## C5SnN8 (space group I-4)
PET-OMat-S (machine-learned potential) results
cell volume V: 252.9 Å³
number of formula units Z: 2

## MoFe$_{2}$ScN (space group P4/mmm)
PET-OMat-S (machine-learned potential) results
unit-cell volume: 63.21 Å³
number of atoms in the cell: 5

## TaNbB$_{4}$ (space group Pmmm)
DFT (r2SCAN) results
unit cell volume: 55.04 Å³
number of formula units Z: 1

## TiMoN$_{2}$ (space group R$\bar{3}$m)
DFT-PBE results
unit cell volume (hexagonal axes): 117.9 Å³
number of formula units Z: 3

## ScZr$_{3}$C$_{2}$ (space group P$\bar{3}$m1)
DFT (r2SCAN) results
cell volume V (48 atoms): 835.2 Å³

## Ba$_{2}$AlTaO$_{6}$ (space group P4/mmm)
DFT-PBE results
unit-cell volume (10 atoms): 131.5 Å³

## Pd7Hg (space group Fm-3m)
DFT-PBEsol results
unit cell volume (Z = 4): 483.4 Å³
volume per atom: 15.11 Å³

## Ga$_{4}$Al$_{3}$InSb$_{8}$ (space group R3m)
DFT (LDA) results
conventional cell volume (hexagonal axes): 1376 Å³
number of formula units Z: 3

## Ag$_{2}$CdGeTe$_{4}$ (space group I$\bar{4}$2m)
hybrid DFT (HSE06) results
volume of the conventional unit cell: 518.3 Å³
number of formula units Z: 2

## BaZnOS (space group Cmcm)
B3LYP results
unit cell volume (Z = 4): 328.3 Å³
volume per atom: 20.52 Å³

## La$_{3}$BiTe$_{2}$ (space group P$\bar{3}$m1)
DFT (r2SCAN) results
unit cell volume: 210.8 Å³
number of atoms in the cell: 6

## Cd$_{2}$HgZnSTe$_{3}$ (space group Amm2)
r2SCAN+SOC results
unit-cell volume: 494.3 Å³
number of formula units Z: 2

## NaTl4Br3I2 (space group C2/m)
PET-MAD-S 1.6 (machine-learned potential) results
cell volume: 759.8 Å³
number of atoms in the cell: 20

## TiCoAl$_{2}$ (space group P4/mmm)
DFT-PBE results
unit cell volume (Z = 1): 55.52 Å³

## ordered Mo$_{0.5}$W$_{0.5}$O$_{3}$ (space group P4/n)
MACE-MPA-0 (machine-learned potential) results
cell volume: 230.3 Å³
number of atoms in the cell: 16
volume per atom: 14.39 Å³

## CuO (space group P4$_{2}$/mmc)
PET-MAD-S 1.6 (machine-learned potential) results
volume of the conventional unit cell (Z = 2): 42.72 Å³
volume per atom: 10.68 Å³